DFT results

amorphous Zn60Sn32Al8 oxide by r2SCAN+rVV10 (remark: a learned potential made the glass) -> optical relative permittivity ε_opt 4.07, zero-frequency dielectric constant 13.0
Sr16PaRuTa6O24N8 (P1, no. 1) by r²SCAN (remark: the magnetic order is undecided) -> net magnetization 0.00 μB per atom
RbKMgH4 (I4mm), at 15 GPa by r²SCAN -> calculated min. direct gap 4.323 eV
ScBS3 (R-3c, no. 167) by GGA-PBEsol -> calculated min. direct gap 1.797 eV
IrCu3Al6 (P3m1, no. 156) by r²SCAN -> B_0 130 GPa
CsUSe2 (R-3m) by r2SCAN+rVV10 -> net magnetization 0.75 μB per atom
SrCr2SnO6 (R3, no. 146) by r2SCAN+U and HSE06 -> elastic stiffness constant C15 7.7 GPa
Ba2HfNbO6 (Fm-3m, no. 225), (111) biaxial strain, ε = +1% by GGA-PBEsol -> average volume per atom 14.0 Å³/atom
silver dichromate (Ag2Cr2O7) (P-1, no. 2) by r²SCAN -> highest polar LO phonon frequency 998 cm-1
indium vanadate-V, missing vanadium atom by r2SCAN with HSE06 band edges (remark: further charges may be stable) -> acceptor ionization energy (0/-1) 1.49 eV, (0/-1) level's depth below the conduction band minimum 1.55 eV, (-1/-5) level relative to the valence band maximum 2.31 eV, (-1/-5) level's depth below the conduction band minimum 0.73 eV
VFePt6 (P4/mmm, no. 123) by r²SCAN -> shortest Fe–Pt bond length 2.75 Å, minimum Pt–Pt interatomic distance 2.75 Å, shortest V–Pt bond length 2.75 Å
CsMgZn3P3 (Pmm2) by r²SCAN -> effective electron mass in the b direction 0.18 m_0, effective electron mass in the a direction 0.21 m_0, effective mass of electrons along the crystallographic c axis 5.2 m_0
SrAg2SiSe2S2 (C2, no. 5) by r²SCAN -> longitudinal e_max 0.54 C m⁻², maximum longitudinal piezoelectric strain coefficient 15.6 pC/N, maximum shear piezoelectric charge constant 31.8 pC/N, hydrostatic piezoelectric strain coefficient (magnitude) 5.8 pC/N, longitudinal g_max 106 mV m/N, highest thickness coupling coefficient k_t² 2.8 %
SnO2(110) (rutile type)/Ag(001) interface by r2SCAN+rVV10 -> interfacial distance 1.83 Å
sodium arsenide (Na3As) (P63/mmc, no. 194) by r2SCAN with spin–orbit coupling (remark: The undoped crystal's own electrons and holes change the coefficient by 10 μV/K or more up to 10¹⁸ per cm³ at 600 K and up to 10¹⁹ at 900 K, and the second set's often at heavier doping and lower temperature too. Those values, of which some even have their sign reversed, hang on the gap, and on giving electrons and holes the same relaxation time. r2SCAN usually makes a gap too narrow. HSE06 gives these bands a gap of 0.66 eV) -> n_i(600 K) 6.7e+16 cm⁻³, n_i(900 K) 1e+18 cm⁻³
TcP3 (Pnma, no. 62), p-type conduction by HSE06 with spin–orbit coupling -> S (900 K, doping 1e+18 cm⁻³) 255 μV K⁻¹, S (900 K, doping 1e+19 cm⁻³) 506 μV K⁻¹, S (900 K, doping 1e+20 cm⁻³) 325 μV K⁻¹, S (900 K, doping 1e+21 cm⁻³) 152 μV K⁻¹
Ag2Sb2S5 (P-1) by r²SCAN -> elastic stiffness constant C44 22.0 GPa, elastic stiffness constant C55 12.1 GPa, elastic stiffness constant C66 12.0 GPa, elastic stiffness constant C14 1.5 GPa, elastic stiffness constant C15 -7.2 GPa, elastic stiffness constant C16 -4.8 GPa
Pb2OFBr (Cmme, no. 67) by r²SCAN -> average volume per atom 22.1 Å³/atom
CsCrP2O7 (110) (P21/c, no. 14), outermost layer O, subsurface CsO and Cs by r2SCAN+U -> surface energy 0.50 J/m^2
NbCu (P4/mmm, no. 123) by HSE -> E_f 0.16 eV per atom
NaPuS2 (R-3m, no. 166) by r²SCAN -> Pu local moment 4.74 μ_B, S local moment -0.06 μ_B
Cs2PbCu2Br6 (C2/m) by r2SCAN+rVV10 -> copper 3d band centre (filled states only, valence band top at zero) -0.97 eV, n(Br 4p) per atom summed over filled states 5.6, bromine 4p band centre (filled states only, valence band top at zero) -2.93 eV
In2AlAsSb2 (I-4m2, no. 119), (001) biaxial strain, ε = +1.5% by r²SCAN -> lowest Γ-point phonon frequency excluding acoustic modes (imaginary reported as negative) 51.09 cm-1, average κ_L at 300 K 15.09 W/m·K, lattice thermal conductivity κ_⊥ (normal to c) at 300 K 16.95 W/m·K, average lattice thermal conductivity of the isotopically pure crystal at 300 K 15.18 W/m·K
La6Ir3Au2 (131) (C2/m, no. 12), outermost layer 3 La, subsurface Ir3Au2 by r²SCAN -> surface energy 0.71 J/m^2
cobalt pyroborate (Co2B2O5) (P-1, no. 2), for T = 600 K by r2SCAN+U -> phonon thermal conductivity along the a axis 3.2 W/m·K, κ_L along b 2.9 W/m·K, κ_L along c 3.0 W/m·K
MoAl3 (C2/m, no. 12), Mo(3d) photoemission peak, reference: molybdenum, in space group 229 by r²SCAN -> binding energy with respect to E_F 227.38 eV, XPS chemical shift -0.52 eV, initial-state core-level shift -0.72 eV, final-state contribution to the core-level shift 0.21 eV
Ba3Sr2Ca (Cmmm, no. 65) by r²SCAN -> net magnetization 0.00 μB per atom
La3Mg3Ru2 (C2/m, no. 12) by r²SCAN -> spectral extent of optical hyperbolicity 0.00 eV, mean imaginary part of the interband dielectric function from 800 to 2500 nm 34
Rh2PdSb (I4/mmm, no. 139), neutral missing Rh atom, supercell size: 32 atoms, reference: pure elements by GGA-PBEsol -> energy of formation 0.35 eV
NiGe(BO3)2 (R-3, no. 148) by r2SCAN+U -> ρ_calc 4.82 g/cm^3, signed distance to the hull of all other phases (positive above) -12 meV/atom
HgBeTe2 (I-42d, no. 122) by r2SCAN+rVV10 and r2SCAN -> longitudinal e_max 0.07 C m⁻², maximum longitudinal piezoelectric strain coefficient 1.2 pC/N, maximum shear piezoelectric charge constant 4.5 pC/N, hydrostatic piezoelectric strain coefficient (magnitude) 0.0 pC/N, longitudinal g_max 9.3 mV m/N, highest thickness coupling coefficient k_t² 0.0 %
Ca3Si2O6(OH)2·2H2O (Cc, no. 9) by r²SCAN -> elastic stiffness constant C44 25.4 GPa, elastic stiffness constant C55 29.1 GPa, elastic stiffness constant C66 39.9 GPa, elastic stiffness constant C15 8.7 GPa, elastic stiffness constant C25 6.4 GPa, elastic stiffness constant C35 3.5 GPa